| formula | symmetry | method | result |
|---|---|---|---|
| orthorhombic Si2Se | Cmcm, orthorhombic | r²SCAN+rVV10 | volume of the conventional unit cell (Z = 4) 274.1 Å³ |
| tetragonal LaMg6In2 | P4/mmm, tetragonal | vdW-DF3-opt2 | volume of the unit cell (9 atoms) 222.3 Å³ |
| Ag2InGaTe4 | I-4 | HSE06+D3 | cell volume 492.2 Å³; number of formula units Z 2 |
| tetragonal Hf3SnO8 | I-42m, tetragonal | MACE-MPA-0 (machine-learned potential) | volume of the unit cell (24 atoms) 274.6 Å³ |
| CoNiSn4 | P4/mmm | DFT-PBEsol | conventional cell volume 116.1 Å³; number of atoms in the cell 6; volume per atom 19.34 Å³ |
| rhombohedral YPt4Al3 | R-3m, rhombohedral | DFT (r2SCAN) | cell volume V (hexagonal axes) 402.7 Å³; number of formula units Z 3 |
| monoclinic FeTa2Te6 | C2/m, monoclinic | r²SCAN+rVV10 | cell volume 950.8 Å³; number of atoms in the cell 36; volume per atom 26.41 Å³ |
| monoclinic Dy2O2(SO4) | C2/c, monoclinic | r²SCAN+rVV10 | unit cell volume (36 atoms) 416.2 Å³ |
| monoclinic Rb2KZr2I7 | C2/c, monoclinic | r²SCAN+rVV10 | cell volume V (96 atoms) 3791 Å³; volume per atom 39.49 Å³ |
| tetragonal YScCu2O2Se2 | P4mm, tetragonal | DFT (r2SCAN) | unit cell volume 125.0 Å³; number of atoms in the cell 8 |
| monoclinic Co2Si(P2O7)2 | C2/c, monoclinic | r²SCAN+U | cell volume 1003 Å³; number of atoms in the cell 84 |
| RuSi2 | I4/mmm | DFT-PBEsol | conventional cell volume 78.02 Å³; number of atoms in the cell 6 |
| tetragonal Ti3Mo2Al | P4/mmm, tetragonal | PET-OMat-S (machine-learned potential) | unit cell volume 96.76 Å³; number of atoms in the cell 6 |
| shandite-type Ni3Sn2S2 | R-3m | DFT (LDA) | unit cell volume (hexagonal axes, Z = 3) 322.2 Å³; volume per atom 15.34 Å³ |
| monoclinic V3PdSb3 | P2_1/c, monoclinic | r²SCAN+rVV10 | volume of the conventional unit cell 1067 Å³; number of atoms in the cell 56; volume per atom 19.06 Å³ |
| trigonal CsLiTiBr6 | P312, trigonal | r²SCAN+rVV10 | volume of the conventional unit cell (Z = 1) 316.2 Å³; volume per atom 35.13 Å³ |
| trigonal Bi4As2S3 | P-3m1, trigonal | r²SCAN+rVV10 | unit-cell volume 243.8 Å³; number of atoms in the cell 9 |
| MoSi3C4 | P3m1 | MACE-MPA-0 (machine-learned potential) | volume of the conventional unit cell (8 atoms) 88.48 Å³ |
| orthorhombic SiGe | Fmmm, orthorhombic | MS2 | volume of the unit cell (16 atoms) 361.3 Å³; volume per atom 22.58 Å³ |
| Bi4Se4I3Cl | Cm | r²SCAN+D3(BJ) | volume of the conventional unit cell (24 atoms) 814.5 Å³ |
| cubic SrPr3Te4 | Pm-3m, cubic | DFT (r2SCAN) | unit cell volume 270.2 Å³; number of formula units Z 1 |
| MgCoO2 | R-3m | SevenNet-l3i5 (machine-learned potential) | cell volume V (hexagonal axes, 12 atoms) 116.1 Å³ |
| tetragonal Sr2Fe2OSe2F2 | I4/mmm, tetragonal | MACE-MPA-0 (machine-learned potential) | volume of the conventional unit cell (18 atoms) 333.8 Å³ |
| LiScF4 | R-3m | DFT-PBE | cell volume V (hexagonal axes) 207.0 Å³; number of formula units Z 3 |
| cubic Ti3Cu | Fm-3m, cubic | DFT-PBEsol | unit cell volume 238.9 Å³; number of formula units Z 4; volume per atom 14.93 Å³ |
| tetragonal Ti4MoNi | P4/mmm, tetragonal | PET-OMat-S (machine-learned potential) | unit-cell volume 92.77 Å³; number of formula units Z 1 |
| trigonal Ta4W5 | P-3m1, trigonal | PET-OMAD-S (machine-learned potential) | cell volume 148.1 Å³; number of atoms in the cell 9; volume per atom 16.46 Å³ |
| cubic CaGa2O4 | Fd-3m, cubic | hybrid DFT (HSE06) | cell volume V (Z = 8) 655.2 Å³ |
| rhombohedral Sr3TaVO8 | R3m, rhombohedral | HISS | cell volume (hexagonal axes, Z = 3) 578.5 Å³ |
| orthorhombic InAl2N3 | Amm2, orthorhombic | hybrid DFT (HSE06) | cell volume V 276.9 Å³; number of atoms in the cell 24 |
| tetragonal Hf2PtSi2 | P4/mbm, tetragonal | DFT-PBEsol | volume of the unit cell (10 atoms) 161.2 Å³; volume per atom 16.12 Å³ |
| monoclinic KAuP2 | C2/c, monoclinic | DFT (r2SCAN) | conventional cell volume 387.2 Å³; number of atoms in the cell 16 |